Simulation summary

sulvanite copper tantalum telluride | HSE | magnetic moment per formula unit: 0.00 μB
FeO2 (iron dioxide) in C2, No. 5 | r²SCAN+U | magnetic moment per formula unit: 0.00 μB
Co4MnCrSi2 in P4/mmm, No. 123 | GGA-PBE | magnetic moment per formula unit: 9.00 μB
SnGe2 in I41/amd, No. 141 | r²SCAN | magnetic moment per formula unit: 0.00 μB
EuLiF3 in P63/m, No. 176 | r²SCAN | magnetic moment per formula unit: 7.0 μB
WRb2OCl5 in I4mm, No. 107 | r²SCAN+U+rVV10 | magnetic moment per formula unit: 0.00 μB
MnHgSeTe in P3m1, No. 156 | r²SCAN (remark: not the ground state) | magnetic moment per formula unit: 4.99 μB
Ni7PtMnFe3 in Pmmm, No. 47 | GGA-PBEsol (remark: another spin order may be lower) | magnetic moment per formula unit: 16.51 μB